Computed values

We ran r²SCAN+rVV10 on monolayer SnS on TaSe2 and found that its unrelaxed work of adhesion is 0.391 J/m^2, its height of the monolayer above the substrate surface is 3.078 Å, its work function Φ of the contact is 5.595 eV and its sheet-induced vacuum level shift is -0.657 eV. We ran r²SCAN+rVV10 on the Pt(111)/single-layer ZrS3 contact and found that its unrelaxed work of adhesion is 1.073 J/m^2, its height of the monolayer above the substrate surface is 2.416 Å, its work function Φ of the contact is 5.851 eV and its sheet-induced vacuum level shift is -1.010 eV. We ran r²SCAN+rVV10 on the VTe2/single-layer α-In2Se3 (tetrahedral In down) contact and found that its unrelaxed work of adhesion is 0.239 J/m^2, its height of the monolayer above the substrate surface is 3.631 Å, its work function Φ of the contact is 4.827 eV and its sheet-induced vacuum level shift is 1.367 eV. When the Cr(110)/single-layer PdSe2 contact is calculated with r²SCAN+rVV10 (remark: the sheet didn't stay whole), the unrelaxed work of adhesion is 5.04 J/m^2, the height of the monolayer above the substrate surface is 1.92 Å, the work function Φ of the contact is 5.12 eV and the sheet-induced vacuum level shift is 0.163 eV. When the Pt(111)/single-layer Bi2Se3 contact is calculated with r²SCAN+rVV10, the unrelaxed work of adhesion is 1.18 J/m^2, the height of the monolayer above the substrate surface is 2.28 Å, the work function Φ of the contact is 5.86 eV and the sheet-induced vacuum level shift is -0.849 eV. When the Pb(110)/single-layer MoSe2 contact is calculated with r²SCAN+rVV10, the unrelaxed work of adhesion is 0.450 J/m^2, the height of the monolayer above the substrate surface is 3.007 Å, the work function Φ of the contact is 3.765 eV and the sheet-induced vacuum level shift is 0.538 eV. We ran r²SCAN+rVV10 on monolayer PdSe2 on TaSe2 and found that its unrelaxed work of adhesion is 0.303 J/m^2, its height of the monolayer above the substrate surface is 3.10 Å, its work function Φ of the contact is 5.60 eV and its sheet-induced vacuum level shift is -0.176 eV. We ran r²SCAN+rVV10 on the AuIn2(111)/single-layer Sb2Te3 contact and found that its unrelaxed work of adhesion is 0.480 J/m^2, its height of the monolayer above the substrate surface is 2.757 Å, its work function Φ of the contact is 4.133 eV and its sheet-induced vacuum level shift is 0.144 eV. When the Nb(110)/single-layer MoSSe (Se side down) contact is calculated with r²SCAN+rVV10, the unrelaxed work of adhesion is 1.702 J/m^2, the height of the monolayer above the substrate surface is 2.396 Å, the work function Φ of the contact is 4.720 eV and the sheet-induced vacuum level shift is 0.450 eV. When the TiC(100)/single-layer GaTe contact is calculated with r²SCAN+rVV10, the unrelaxed work of adhesion is 0.353 J/m^2, the height of the monolayer above the substrate surface is 3.40 Å, the work function Φ of the contact is 4.68 eV and the sheet-induced vacuum level shift is -0.239 eV. When the Ag(111)/single-layer PtSe2 contact is calculated with r²SCAN+rVV10, the unrelaxed work of adhesion is 0.886 J/m^2, the height of the monolayer above the substrate surface is 2.56 Å and the work function Φ of the contact is 4.41 eV. We ran r²SCAN+rVV10 on the ZrSiS/single-layer arsenene contact and found that its unrelaxed work of adhesion is 0.262 J/m^2, its height of the monolayer above the substrate surface is 3.337 Å, its work function Φ of the contact is 4.815 eV and its sheet-induced vacuum level shift is 0.026 eV. When the VS2/single-layer MoS2 contact is calculated with r²SCAN+rVV10, the unrelaxed work of adhesion is 0.367 J/m^2, the height of the monolayer above the substrate surface is 3.08 Å, the work function Φ of the contact is 5.67 eV and the sheet-induced vacuum level shift is -0.114 eV. We ran r²SCAN+rVV10 on monolayer arsenene on NbS2 and found that its unrelaxed work of adhesion is 0.299 J/m^2, its height of the monolayer above the substrate surface is 3.22 Å, its work function Φ of the contact is 6.27 eV and its sheet-induced vacuum level shift is -0.818 eV.